Simulation summary

Ag1 Bi2 Cs5 (space group R-3m) | r2SCAN+rVV10 shifted to the HSE06 gap | long-wavelength limit of the optical refractive index n∞ 2.74 | electronic dielectric constant 7.50 | refractive index n (λ = 589 nm) 3.91 | optical anisotropy Δn in the long-wavelength limit 0.362 | Δn(589 nm) 1.440 | photon energy hν at the 1 per micron onset of direct absorption 1.67 eV
S2 Sb2 Te1 (space group Pnma), carriers: electrons | HSE06 hybrid DFT | HSE06 electron effective mass along the lightest direction 0.23 m₀ | HSE06 electron effective mass along the heaviest direction 1.24 m₀ | assured conduction-band density of states effective mass at the HSE06 level 0.83 m₀ | electron Fermi-surface complexity factor calculated with the HSE06 hybrid functional 2.7 | assured Fermi surface complexity factor for electrons from HSE06 2.4 | minimum same-k energy spacing from the lowest conduction band to the next near the conduction band minimum in HSE06 0.05 eV
F2 O1 Pt1 (space group Pca21) | r2SCAN and r2SCAN+rVV10 (remark: signs depend on the cell's orientation) | EO coefficient r13 3.17 pm/V | EO coefficient r51 2.19 pm/V | EO coefficient r23 -1.61 pm/V | EO coefficient r33 1.04 pm/V | EO coefficient r42 -0.92 pm/V
LaZnSi (space group P63/mmc), neutral Zn vacancy, 24-atom cell, from the pure elements | r2SCAN meta-GGA | formation energy E_f 1.68 eV
Ag1 Cl6 Sn1 (space group C2/m) | r2SCAN+rVV10 | magnetic moment per atom 0.00 Bohr magnetons per atom
Sb2 Se2 Te1 (space group R3m), +2.4% uniaxial strain along [1-100] | r2SCAN+D3(BJ) | wavenumber of the lowest-lying optical phonon at the Brillouin zone centre (negative if imaginary) 41.74 cm-1
Sc3GeSe2 (space group Immm) | r2SCAN meta-GGA | volumetric mass density 4.90 g/cm3 | E_hull (compound itself excluded from the hull) -19 meV/atom | cohesion energy 5.11 eV/atom | total DOS at the Fermi energy 0.31 per eV per atom
As2 La1 P3 (space group P21/m) | r2SCAN meta-GGA | rms vibrational amplitude of P in the a direction at 298 K 0.100 Å | P rms displacement from equilibrium along b, ⟨u_b²⟩^(1/2), at 298 K 0.090 Å | u_rms of P along c at 298 K 0.095 Å
SrCuSeF (space group P4/nmm), (102) surface, ending in CuF over SrSe | r2SCAN meta-GGA | F surface-atom displacement along the outward normal, referenced to the slab center 0.03 Å | Cu surface-atom displacement along the outward normal, referenced to the slab center -0.56 Å
Ag2 Pd15 Y2 (space group R-3m) | r2SCAN meta-GGA | Y 4d contribution to N(EF) in states per eV per Y atom 0.24 | Pd 4d contribution to N(EF) in states per eV per Pd atom 1.04 | Ag 4d contribution to N(EF) in states per eV per Ag atom 0.051
Au1 Pd1 Sn1 (space group F-43m) | r2SCAN meta-GGA | average DOS within approximately ±0.2 eV of the Fermi level 0.459 states/eV per atom | mean carrier speed at the Fermi energy 9.641 10⁵ m/s
film of Mo5Ge3(110) on Si2CN4(100) | r2SCAN+rVV10 | shortest interatomic distance across the interface 2.20 Å | interfacial dipole energy -0.39 eV
Mo1 S3 Se1 Ta1 (space group P3m1), substitutional As impurity at the Se site (next to 3 Ta), 1 in 6 | r2SCAN+D3(BJ) | energy of substitution 1.84 eV
Ge3 Pd4 Sn1 Y2 (space group P-4m2) | r2SCAN meta-GGA | ħω_p (intraband, unscreened) 5.09 eV | minimum unscreened plasma energy over polarizations 4.71 eV | lowest bulk plasmon energy 14.42 eV | localised surface plasmon Q factor (−ε1/ε2) for 633 nm light 0.67 | solar-weighted absorptance of an optically thick sample 40 % | luminous transmittance of a 10 nm thick film 39 %
film of Al(111) on K2S(110), lattice match 3 | r2SCAN+rVV10 | shortest interatomic distance across the interface 2.36 Å | interfacial dipole energy 2.34 eV
Cs1 Dy1 Mo2 O8 (space group P2/c) | r2SCAN meta-GGA (remark: 4f levels left out) | calculated direct gap Eg^dir 3.96 eV
Sc3PtAl3Si2 (space group P-62m) | Eliashberg theory (on r2SCAN's linear response, with PBEsol's spin-orbit correction) | r2SCAN electronic specific heat coefficient γ, including any spin-orbit correction 13.10 mJ/(mol K²) | Tc (anisotropic Eliashberg, r2SCAN, any SOC correction included) 1.5 K | r2SCAN electron-phonon coupling constant λ including any spin-orbit correction 0.46 | superconducting critical temperature Tc (isotropic Migdal–Eliashberg, r2SCAN, with any spin–orbit coupling correction) 1.1 K | r2SCAN London penetration depth λL in the clean limit, including any SOC correction 74 nm | ξ_clean (r²SCAN, incl. spin-orbit coupling correction, if any) 358 nm
wurtzite aluminum nitride (space group P63mc), S–Zn defect pair (S_N–Zn_Al) | r2SCAN meta-GGA (remark: at or just beyond a band edge in HSE06) | (0/1−) charge transition level above the VBM 5.08 eV
ordered In0.5Al0.5F2 (space group C2/c) | r2SCAN meta-GGA | shear elastic modulus 21.0 GPa | elastic modulus (E) 54.6 GPa | lateral contraction ratio ν 0.30 | volumetric mass density 4.50 g/cm3 | bulk modulus B 46.1 GPa | elastic anisotropy (universal index) 8.9
Bi2 La3 Te1 (space group Immm) | HSE06 hybrid DFT | average DOS within approximately ±0.2 eV of the Fermi level 0.301 states/eV per atom
Ca8 Mg2 Pt1 (space group C2/m) | r2SCAN meta-GGA | electronic density of states N(EF) with SO coupling 0.97 per eV per atom | atomization energy per atom with SOC 2.50 eV/atom
CaReN3 (space group C2/c) | G0W0 from r2SCAN (with r2SCAN's spin-orbit coupling added) | calculated smallest direct gap from G0W0 with spin-orbit coupling 3.20 eV | lowest direct bandgap relative to the fundamental bandgap (one-shot GW with spin-orbit interaction) 0.11 eV
FeW3(PO4)6 (space group P1) | r2SCAN+U | elastic constant C24 13.2 GPa | elastic constant C25 13.8 GPa | elastic constant C26 -2.5 GPa | elastic constant C34 -2.1 GPa | elastic constant C35 5.3 GPa | elastic constant C36 -0.5 GPa
BiInO3 (space group Pna21), gap: HSE06, wavelength: 589, thickness: 500 | r2SCAN with spin-orbit coupling, by independent particles and with the shift to HSE06's gap | spread in the absorption edge across light polarizations with SOC 0.00 eV | absorption coefficient α at λ = 589 nm (SOC included) 0 per μm | upper limit of solar power conversion efficiency (PCE) for a 500 nm film with SOC included 0.1 % | high-frequency dielectric constant in the independent-particle approximation with spin-orbit coupling 5.35 | Vd (with SOC) 16.2